Calculations on a-In0.8Sn0.2O1.6 with r2SCAN+rVV10 (remark: a learned potential made the glass) yield a volumetric mass density of 6.80 g/cm3.
With r2SCAN+D3(BJ), we obtain for NbS2Br2 (P-1, #2) a lowest optical-branch frequency at the BZ center (negative for an imaginary mode) of 71.45 cm⁻¹.
Calculations on C26H32N6NiO8 (P-1, #2) with r2SCAN+rVV10 yield a me* (DOS) of 7.3 m_0, a 300 K effective density of conduction-band states NC of 4.9e+20 per cm³, a ΔE to next CB (same spin) of 0.31 eV, a spin splitting between the conduction band edges of 0.32 eV, an effective mass of holes of 2.9 m_0 and a hole density-of-states effective mass of 2.7 m_0.
Calculations on BAl4Sb5 (I-4, #82) with r2SCAN yield a directional harmonic mean hole mass ⟨1/mh*⟩⁻¹ of 0.189 m_0.
Calculations on hexagonal nickel monoantimonide with r2SCAN yield a product of resistivity and electron mean free path along the least favourable axis of 10.4 ×10⁻¹⁶ Ω m².
Calculations on TiAu3Al2 (P63/mmc, #194) with r2SCAN yield a N(EF) of 0.47 per eV per atom.
Calculations on Mg in an interstitial position (Mg_i) in a-Si0.3333O0.6667 with HSE06 (remark: this method missed its lab check; a learned potential made the glass; HSE06 spreads holes too much in silica) yield a standard deviation of the vertical +2 → +1 trap level above the valence band edge, taken over sites of 0.48 eV, a standard deviation of the vertical +1 → +2 trap level above the valence band edge, taken over sites of 0.43 eV, a standard deviation of the vertical +1 → 0 trap level above the valence band edge, taken over sites of 0.17 eV and a standard deviation of the vertical 0 → +1 trap level above the valence band edge, taken over sites of 0.83 eV.
With r2SCAN+rVV10, we obtain for C11H13ClN2O (P-1, #2) an effective mass of holes at 16° to the a-axis of 5.3 m_0, an effective mass of holes at an angle of 21° to [111] of 11 m_0 and an effective mass of holes at an angle of 17° to [01−1] of 20 m_0.
Calculations on a native N interstitial (N_i) in SrSiN2 (P21/c, #14) (at the chemical potential limit most favorable to the defect) with r2SCAN with HSE06 band edges yield a formation energy at the VBM for charge state +3 of 3.38 eV, a formation energy at the VBM for charge state +2 of 3.26 eV, a formation energy at the VBM for charge state +1 of 3.12 eV, a formation energy at the VBM for charge state 0 of 3.86 eV, a formation energy at the VBM for charge state -1 of 5.73 eV and a formation energy at the VBM for charge state -3 of 12.58 eV.
Calculations on Pd2GeO6 (C2/m) with r2SCAN + SOC yield a hole-band spin splitting of 0.00 meV, a spin-splitting coefficient αVB of 0.00 eV Å, a conduction-band spin splitting of 0.00 meV and a SOC-induced spin-splitting parameter α (conduction band) of 0.00 eV Å.
Calculations on YBO2Se (Cmc21) with AM05 yield an effective mass of electrons of 1.57 m_0.
Calculations on Cu2MgV2O8 (P21/c, #14) with HSE06 yield a largest sphere-integrated Cu moment magnitude of 0.75 μB.